r²SCAN run on tetragonal CuAlGeSe4 (space group I-4, No. 82) finished: D_calc = 4.85 g/cm^3, energy above the lowest-energy combination of other phases = -4 meV per atom, E_coh per atom = 3.64 eV per atom [expt.: CuAlGeSe4 (tetragonal): density 4.75 g/cm³ (experimental density)]
r2SCAN+U run on KMnF3 (space group Pnma) finished: D_calc = 3.44 g/cm^3 [expt.: KMnF3 (perovskite, Pm-3m): density 3.42 g/cm³]